Simulation summary

r²SCAN predicts that CuNiRh$_4$ (space group P3m1) has a unit-cell volume of 79.06 Å³, a number of atoms in the cell of 6 and a volume per atom of 13.18 Å³.
r²SCAN+rVV10 predicts that Au$_3$Pb$_7$Pt$_7$Sc$_3$Sn$_3$ThZr$_6$ (space group R3m) has a unit cell volume (hexagonal axes, Z = 3) of 2044 Å³.
SevenNet-0 (machine-learned potential) gives Be2ZnCd3Te6 (space group P1) a unit-cell volume of 359.6 Å³ and a number of formula units Z of 1.
r²SCAN+rVV10 gives Ga$_4$K$_2$Na$_6$Ni$_3$ (space group C2/m) a unit cell volume of 2678 Å³ and a number of formula units Z of 6.
LDA gives CoFe$_3$NiPt (space group P3m1) a volume of the unit cell (Z = 1) of 67.50 Å³.
PET-OMAD-S (machine-learned potential) predicts that BaCu2Al (space group R-3m) has a volume of the unit cell (hexagonal axes) of 269.1 Å³, a number of atoms in the cell of 12 and a volume per atom of 22.42 Å³.
GGA-PBE predicts that rock-salt CZr has a unit cell volume of 105.4 Å³, a number of atoms in the cell of 8 and a volume per atom of 13.17 Å³.
r²SCAN predicts that ScPdGe (space group P-62m) has a cell volume V (Z = 3) of 153.8 Å³.
GGA-PBE predicts that GaO$_2$SSr (space group P4/mmm) has a cell volume V (Z = 1) of 79.88 Å³ and a volume per atom of 15.98 Å³.
r²SCAN predicts that Ba$_3$In$_2$Sn$_4$ (space group C2/m) has a cell volume (18 atoms) of 622.3 Å³.
r²SCAN+rVV10 gives HNa$_7$O$_4$ (space group R3m) a volume of the unit cell (hexagonal axes, 36 atoms) of 492.1 Å³.
r²SCAN predicts that Al$_2$Cu$_9$Li$_5$Si$_4$ (space group P$\bar{4}$m2) has a conventional cell volume of 239.8 Å³, a number of formula units Z of 1 and a volume per atom of 11.99 Å³.
PBE+D4 gives CaIn$_2$Si$_2$ (space group P4mm) a unit cell volume (5 atoms) of 136.0 Å³ and a volume per atom of 27.20 Å³.
GGA-PBEsol predicts that AsBeLi (space group P4/nmm) has a unit cell volume of 85.90 Å³ and a number of formula units Z of 2.
HISS gives ScMnAsO (space group P4/nmm) (remark: doubtful) a unit cell volume (Z = 2) of 130.3 Å³.
r²SCAN+rVV10 predicts that CdHg$_3$Se$_4$ (space group I$\bar{4}$2m) has a unit cell volume of 461.6 Å³ and a number of atoms in the cell of 16.